formula & space group & theory & result \\
\hline
Au2 Sr3 Zn3 & Cmcm & DFT (r2SCAN) & conventional cell volume (Z = 4) 853.1 Å³ \\
Ge1 Hg2 P4 Sn1 & I$\bar{4}$ & DFT (r2SCAN) & unit cell volume 382.3 Å³; number of formula units Z 2 \\